Calculated properties

[r²SCAN+rVV10] CsAuSe4 (cesium gold selenide) (Cmcm): calculated VBM–CBM gap = 0.62 eV
[HSE06] NiPtS2Cl2 (P2/m): calculated VBM–CBM gap = 1.60 eV